First-principles data

A pair made of a scandium atom occupying a hafnium lattice site and a nitrogen atom occupying an oxygen lattice site in m-HfO2 was studied in r2SCAN meta-GGA (remark: N_O–Sc_Hf(+3) has rearranged away from the named sites), where its E_bind (isolated defects minus complex) for (N_O–Sc_Hf) (q = +3) from N_O (q = +4) + Sc_Hf (q = -1) equals 1.43 eV.
HfMo2VC4 (space group I4/mmm) was studied in PET-MAD-S 1.6 (machine-learned potential), where its lowest optical-branch frequency at the BZ center (negative for an imaginary mode) equals -148.4 cm⁻¹.